Simulation summary

Task: estimate the BEEF-vdW result for Sc4GeBiTe2 (space group P2/m).
Answer: cell volume V (8 atoms) 203.5 Å³

Task: estimate the r²SCAN result for Fe3Ta2V (space group #194) (remark: doubtful).
Answer: cell volume V (12 atoms) 165.3 Å³

Task: estimate the LDA result for AgNi2Sn (space group #225).
Answer: cell volume V 219.4 Å³ and number of atoms in the cell 16

Q: What does r²SCAN give for BiMnO4 (space group I41/amd)?
A: The cell volume V (24 atoms) is 335.0 Å³.

Q: What does r²SCAN give for SnAuAgIn (space group I-4m2)?
A: The cell volume V is 167.7 Å³, the number of atoms in the cell is 8 and the volume per atom is 20.96 Å³.

Q: What does PBE give for InIr (space group #221)?
A: The cell volume V is 34.75 Å³ and the number of formula units Z is 1.

Task: estimate the GFN1-xTB (tight binding) result for AlAs2Ga10InP10 (space group #1).
Answer: cell volume V 569.5 Å³, number of atoms in the cell 24 and volume per atom 23.73 Å³

Task: estimate the PET-OMat-S (machine-learned potential) result for Co3GePdSi3 (space group #146).
Answer: cell volume V (hexagonal axes) 290.7 Å³ and number of atoms in the cell 24

Q: What does PBEsol give for C6N6Ni2Os (space group #162)?
A: The cell volume V is 187.5 Å³ and the number of atoms in the cell is 15.

Q: What does SevenNet-0 (machine-learned potential) give for CGe4Si2Sn (space group #1)?
A: The cell volume V (Z = 1) is 162.3 Å³.

Q: What does PBEsol give for BiFNbO7Ta (space group #38)?
A: The cell volume V (Z = 2) is 279.3 Å³.

Task: estimate the PBEsol result for In3Al2GaP6 (space group C2/m).
Answer: cell volume V 437.0 Å³, number of atoms in the cell 24 and volume per atom 18.21 Å³

Task: estimate the PBE result for Al2Li15Si3 (space group #160).
Answer: cell volume V (hexagonal axes, Z = 3) 919.2 Å³

Task: estimate the r²SCAN result for Li2O (space group Pnma).
Answer: cell volume V 90.72 Å³ and number of atoms in the cell 12

Q: What does r²SCAN give for Mn4PdPt (space group #123)?
A: The cell volume V is 88.98 Å³, the number of atoms in the cell is 6 and the volume per atom is 14.83 Å³.

Q: What does r²SCAN give for AgGa2Pt2 (space group #127)?
A: The cell volume V (10 atoms) is 157.5 Å³.

Task: estimate the MS-B86bl result for KSe4S4 (space group I-4).
Answer: cell volume V (Z = 2) 718.5 Å³

Task: estimate the r²SCAN result for GeNiSe (space group #29).
Answer: cell volume V (Z = 4) 195.0 Å³

Task: estimate the PBE result for w-BN.
Answer: cell volume V 23.88 Å³, number of formula units Z 2 and volume per atom 5.969 Å³

Task: estimate the PBEsol result for AgRu (space group Pm-3m).
Answer: cell volume V 29.86 Å³ and number of formula units Z 1

Task: estimate the PET-OMat-S+D3(BJ) (machine-learned potential) result for Be2Cd2HgS5 (space group #160).
Answer: cell volume V (hexagonal axes) 613.2 Å³ and number of atoms in the cell 30

Task: estimate the r²SCAN+SOC result for AsP3Pd2Sr (space group #44).
Answer: cell volume V 283.9 Å³ and number of atoms in the cell 14

Q: What does GFN1-xTB (tight binding) give for CoNiSi4 (space group #59) (remark: doubtful: it relaxed to a cell whose proportions differ from the given one's by over 8%)?
A: The cell volume V is 173.8 Å³ and the number of formula units Z is 2.

Task: estimate the optPBE-vdW result for BaF2Sr (space group #12).
Answer: cell volume V (8 atoms) 231.1 Å³